DFT results

Q: What does EAM (force field) give for W2Co3Ni3 in R32?
A: The cell volume (hexagonal axes) is 301.6 Å³ and the number of atoms in the cell is 24.

Task: estimate the r2SCAN+rVV10 result for BiRhLu in F-43m, #216.
Answer: cell volume 276.7 Å³ and number of formula units Z 4